First-principles data

r2SCAN run on Zn5CoHf6 (space group Immm) finished: E_hull = 23 meV per atom, cohesive energy per atom = 4.44 eV/atom, N(EF) = 0.47 per eV per atom, bare electronic specific heat coefficient γ = 13.4 mJ/(mol K²), crystal density = 11.58 g/cm³, heat of formation with spin-orbit effects included = -0.252 eV/atom
r2SCAN run on Ir3Zr2Si (space group R-3m) finished: E_hull = 46 meV per atom, cohesive energy per atom = 7.22 eV/atom, N(EF) = 0.48 per eV per atom, bare electronic specific heat coefficient γ = 6.72 mJ/(mol K²), crystal density = 13.48 g/cm³, heat of formation with spin-orbit effects included = -0.984 eV/atom
r2SCAN run on GaPd3 (space group I4/mcm) finished: E_hull = 15 meV per atom, cohesive energy per atom = 4.28 eV/atom, N(EF) = 0.50 per eV per atom, bare electronic specific heat coefficient γ = 4.72 mJ/(mol K²), crystal density = 10.95 g/cm³
r²SCAN+rVV10 run on UCe2Ba3As6 (space group C2/m) finished: E_hull = 1 meV per atom, cohesive energy per atom = 4.73 eV/atom, N(EF) = 0.91 per eV per atom, bare electronic specific heat coefficient γ = 25.7 mJ/(mol K²), crystal density = 6.23 g/cm³, heat of formation with spin-orbit effects included = -1.445 eV/atom
r2SCAN run on Co3LaSi2 (space group P6/mmm) finished: E_hull = 73 meV per atom, cohesive energy per atom = 5.05 eV/atom, N(EF) = 0.34 per eV per atom, bare electronic specific heat coefficient γ = 4.80 mJ/(mol K²), crystal density = 7.22 g/cm³
r²SCAN+U run on Ti3YBa2O8 (space group P4/mmm) finished: E_hull = 39 meV per atom, N(EF) = 0.23 per eV per atom, bare electronic specific heat coefficient γ = 7.4 mJ/(mol K²), crystal density = 5.81 g/cm³
r2SCAN run on YLa3 (space group Cmmm) finished: E_hull = 23 meV per atom, cohesive energy per atom = 3.96 eV/atom, N(EF) = 1.49 per eV per atom, bare electronic specific heat coefficient γ = 14.00 mJ/(mol K²), crystal density = 5.82 g/cm³
r2SCAN run on NiCa3P2 (space group Pnma) finished: E_hull = 34 meV per atom, cohesive energy per atom = 4.02 eV/atom, N(EF) = 0.12 per eV per atom, bare electronic specific heat coefficient γ = 1.74 mJ/(mol K²), crystal density = 3.11 g/cm³
r2SCAN run on Pt6Ge2Si (space group P-62m) finished: E_hull = 73 meV per atom, cohesive energy per atom = 5.64 eV/atom, N(EF) = 0.21 per eV per atom, bare electronic specific heat coefficient γ = 4.41 mJ/(mol K²), crystal density = 16.4 g/cm³, heat of formation with spin-orbit effects included = -0.421 eV/atom
r2SCAN run on CaAg4Ge2 (space group Cmmm) finished: E_hull = 42 meV per atom, cohesive energy per atom = 3.24 eV/atom, N(EF) = 0.31 per eV per atom, bare electronic specific heat coefficient γ = 5.04 mJ/(mol K²), crystal density = 7.49 g/cm³
r2SCAN run on Al2CuNi3Hf2 (space group P3m1) finished: E_hull = 0.0 meV per atom, cohesive energy per atom = 5.31 eV/atom, N(EF) = 0.29 per eV per atom, bare electronic specific heat coefficient γ = 5.44 mJ/(mol K²), crystal density = 9.38 g/cm³, heat of formation with spin-orbit effects included = -0.593 eV/atom
r2SCAN run on SnGa2Zn2 (space group I4/mmm) finished: E_hull = 113 meV per atom, cohesive energy per atom = 2.26 eV/atom, N(EF) = 0.31 per eV per atom, bare electronic specific heat coefficient γ = 3.65 mJ/(mol K²), crystal density = 6.84 g/cm³, heat of formation with spin-orbit effects included = 0.115 eV/atom
r2SCAN run on Ga2ZnCuRh4 (space group P4/mmm) finished: E_hull = 6 meV per atom, cohesive energy per atom = 4.64 eV/atom, N(EF) = 0.49 per eV per atom, bare electronic specific heat coefficient γ = 9.28 mJ/(mol K²), crystal density = 10.69 g/cm³
r2SCAN run on SnNiZr4 (space group P4/mcc) finished: E_hull = 87 meV per atom, cohesive energy per atom = 5.46 eV/atom, N(EF) = 0.89 per eV per atom, bare electronic specific heat coefficient γ = 12.54 mJ/(mol K²), crystal density = 7.19 g/cm³, heat of formation with spin-orbit effects included = -0.353 eV/atom
r2SCAN run on Ti3Fe5B2 (space group P4/mbm) finished: E_hull = 169 meV per atom, cohesive energy per atom = 5.27 eV/atom, N(EF) = 0.49 per eV per atom, bare electronic specific heat coefficient γ = 11.7 mJ/(mol K²), crystal density = 6.78 g/cm³
r2SCAN run on SnGaIrCa (space group Amm2) finished: E_hull = 24 meV per atom, cohesive energy per atom = 4.46 eV/atom, N(EF) = 0.38 per eV per atom, bare electronic specific heat coefficient γ = 3.64 mJ/(mol K²), crystal density = 8.40 g/cm³, heat of formation with spin-orbit effects included = -0.628 eV/atom
r2SCAN run on ZrInNiS3 (space group P21/m) finished: E_hull = 85 meV per atom, cohesive energy per atom = 4.68 eV/atom, N(EF) = 0.32 per eV per atom, bare electronic specific heat coefficient γ = 4.56 mJ/(mol K²), crystal density = 4.66 g/cm³
r²SCAN+rVV10 run on K2RuOsP2 (space group P-4m2) finished: E_hull = 0.0 meV per atom, cohesive energy per atom = 4.56 eV/atom, N(EF) = 0.36 per eV per atom, bare electronic specific heat coefficient γ = 5.16 mJ/(mol K²), crystal density = 4.40 g/cm³, heat of formation with spin-orbit effects included = -0.516 eV/atom
r2SCAN run on Ni8RuPt2 (space group P-1) finished: E_hull = 49 meV per atom, cohesive energy per atom = 5.00 eV/atom, N(EF) = 0.99 per eV per atom, bare electronic specific heat coefficient γ = 25.6 mJ/(mol K²), crystal density = 12.22 g/cm³, heat of formation with spin-orbit effects included = -0.015 eV/atom
r2SCAN run on ZnNi2Ti (space group P4/mmm) finished: E_hull = 61 meV per atom, cohesive energy per atom = 4.21 eV/atom, N(EF) = 0.74 per eV per atom, bare electronic specific heat coefficient γ = 7.00 mJ/(mol K²), crystal density = 7.66 g/cm³
r2SCAN run on Rh2Mg2P (space group P4/mbm) finished: E_hull = 67 meV per atom, cohesive energy per atom = 4.20 eV/atom, N(EF) = 0.40 per eV per atom, bare electronic specific heat coefficient γ = 4.75 mJ/(mol K²), crystal density = 6.03 g/cm³
r2SCAN run on Hf2RuGa2 (space group P4/mbm) finished: E_hull = 45 meV per atom, cohesive energy per atom = 5.56 eV/atom, N(EF) = 0.34 per eV per atom, bare electronic specific heat coefficient γ = 3.95 mJ/(mol K²), crystal density = 11.69 g/cm³, heat of formation with spin-orbit effects included = -0.620 eV/atom
r2SCAN run on Y3Cu3Al8 (space group Immm) finished: E_hull = 62 meV per atom, cohesive energy per atom = 4.21 eV/atom, N(EF) = 0.38 per eV per atom, bare electronic specific heat coefficient γ = 12.5 mJ/(mol K²), crystal density = 4.42 g/cm³
r2SCAN run on Al7PdLa2 (space group I41md) finished: E_hull = 0.0 meV per atom, cohesive energy per atom = 4.32 eV/atom, N(EF) = 0.22 per eV per atom, bare electronic specific heat coefficient γ = 5.1 mJ/(mol K²), crystal density = 4.59 g/cm³